We ran r2SCAN+rVV10 on a neutral Sb vacancy (8-fold site) in La3ZrSb5 (P63/mcm) (36-atom cell, from the pure elements) and found that its energy of formation is 1.63 eV.

We ran DFT (LDA) on a neutral Te interstitial in HgZnTe2 (C222) (24-atom cell, from the pure elements) (remark: doubtful: it includes the strain energy of another functional's geometry) and found that its energy of formation is 1.86 eV.

We ran DFT-r2SCAN on neutral Va_Nb in NbTa2O6 (P4_2/mnm, No. 136) (supercell size: 36 atoms, reference: pure elements) and found that its energy of formation is 0.57 eV.

We ran SCAN+rVV10 on neutral Va_Ta (site 2 of 2) in Ta3ZrC4 (R-3m, No. 166) (supercell size: 32 atoms, reference: pure elements) (remark: doubtful: it includes the strain energy of another functional's geometry) and found that its energy of formation is 4.28 eV.

We ran r2SCAN+SOC on neutral Va_Y (next to 3 Ge) in AuY8Ge5 (I-4, No. 82) (supercell size: 28 atoms, reference: pure elements) (remark: doubtful: it includes the strain energy of another functional's geometry) and found that its energy of formation is 3.05 eV.

When neutral Va_Mg in ZnMgO2 (P6_3mc, No. 186) (supercell size: 32 atoms, reference: pure elements) is calculated with DFT-PBEsol, the energy of formation is 8.25 eV.

When neutral Nb_Zr (4-fold site) in NbZr2LaO8 (I-4, No. 82) (supercell size: 24 atoms, reference: pure elements) is calculated with DFT-PBEsol, the energy of formation is 3.17 eV.

When a neutral La vacancy (14-fold site) in La9In3C2 (P-3m1) (28-atom cell, from the pure elements) is calculated with PET-OMAD-S (machine-learned potential), the energy of formation is 1.64 eV.

When neutral Zn_Bi (site 1 of 2) in MnBi2ZnO6 (R3, No. 146) (supercell size: 30 atoms, reference: pure elements) is calculated with DFT-HSE06, the energy of formation is 1.05 eV.

We ran MACE-MPA-0 (machine-learned potential) on neutral P_Ga (site 3 of 4) in Ga4InBP6 (P3m1, No. 156) (supercell size: 48 atoms, reference: pure elements) and found that its energy of formation is 1.97 eV.

When a neutral O vacancy in La2W3O12 (C2/c) (site 8f at 0.12 0.21 0.43, O-rich) is calculated with DFT-r2SCAN, the energy of formation is 4.71 eV.

We ran DFT-r2SCAN on neutral Va_Mg in Mg6Ge2Si (Immm, No. 71) (Mg-rich conditions) and found that its energy of formation is 1.68 eV.